crystal & symmetry & method & result \\
\hline
Ba$_2$Au$_2$Sn & No. 12 & r²SCAN & unit cell volume (10 atoms) 305.0 Å³ \\
Zn$_4$AsPN$_6$ & No. 8 & PBEsol+D3(BJ) & unit cell volume 258.6 Å³; number of formula units Z 2 \\
Li2FCl & P4/mmm & DFT-LDA & unit cell volume (4 atoms) 48.50 Å³ \\
Mg$_2$CdZn$_3$S$_3$Se$_3$ & No. 157 & r2SCAN+rVV10 & unit cell volume (Z = 1) 274.1 Å³ \\
La$_2$AuCu & No. 26 & r²SCAN & unit cell volume 210.9 Å³; number of atoms in the cell 8 \\
SrMg$_6$Al$_2$ & No. 123 & PET-OMat-S (machine-learned potential) & unit cell volume 220.7 Å³; number of formula units Z 1 \\
Na$_2$H$_2$BiI & No. 6 & GGA-PBE & unit cell volume 150.4 Å³; number of atoms in the cell 6; volume per atom 25.07 Å³ \\
L1₁-ordered CuPt & - & GGA-PBEsol & unit cell volume (hexagonal axes, 6 atoms) 80.44 Å³ \\